- PdPtSbP in P3m1: DFT-PBEsol unit-cell volume (4 atoms) 72.22 Å³, volume per atom 18.05 Å³